DFT results

| Compound | Symmetry | Method | Remark | Result |
|---|---|---|---|---|
| Ba4CaTe5 | R-3m | r2SCAN | - | hole effective mass (harmonic mean over directions) 0.507 m_e |
| tetragonal AgScSr2F8 | I4/mmm | r2SCAN | doubtful | hole effective mass (harmonic mean over directions) 6.497 m_e |
| triclinic C13H6S12 | P-1 | LDA | - | hole effective mass (harmonic mean over directions) 1.460 m_e |
| cubic CoNbSi | F-43m | PBEsol | - | hole effective mass (harmonic mean over directions) 0.545 m_e; VRH shear modulus G 114.1 GPa; Young's modulus (Voigt–Reuss–Hill average) 289.7 GPa; c11 363.2 GPa; c12 132.9 GPa |